Computed values

Formula; Symmetry; Method; Result
tetragonal F6Li2NiPd; I4/mmm; r2SCAN+U; "crystallographic density D_x 3.49 g cm⁻³; energy above the convex hull of competing phases 192 meV atom⁻¹"
Ti4Mo2HgSb; Pmmm; r2SCAN; "crystallographic density D_x 8.61 g cm⁻³; cohesive energy 4.27 eV per atom; DOS at the Fermi level 1.04 per eV per atom"
HfMo2O8; P4/nnc; PBE0; "calculated E_g^dir 5.46 eV; crystallographic density D_x 4.98 g cm⁻³"
rhombohedral ordered Sn0.5Ge0.5S0.5Se0.5; R3m; PET-OMat-S (machine-learned potential); cell volume per atom 25 Å³/atom